Within r²SCAN, with independent particles, Ca3AgZn (Pmc21) is found to have a 365 nm k value of the film of 1.66 and a film refractive index at 365 nm of 0.63.
Pt was studied in r²SCAN, with independent particles, where its 365 nm k value of the film equals 3.29 and its film refractive index at 365 nm equals 1.41.
Within r²SCAN, with independent particles, orthorhombic CuS is found to have a 365 nm k value of the film of 0.68 and a film refractive index at 365 nm of 2.08.
Within r²SCAN with the gap of HSE06, with independent particles, tetragonal PtSi₃P₄ (I4̄2m, #121) is found to have a 365 nm k value of the film of 3.03 and a film refractive index at 365 nm of 3.70.
HfZrRu2Te2 (P-4m2) was studied in r²SCAN with the gap of HSE06, with independent particles, where its 365 nm k value of the film equals 2.55 and its film refractive index at 365 nm equals 4.56.
Fe7Co (P4/mmm) was studied in r²SCAN, with independent particles, where its 365 nm k value of the film equals 2.85 and its film refractive index at 365 nm equals 2.97.
monoclinic PdSiS₃ (C2/m, #12) was studied in r²SCAN with the gap of HSE06, with independent particles, where its 365 nm k value of the film equals 0.53 and its film refractive index at 365 nm equals 3.21.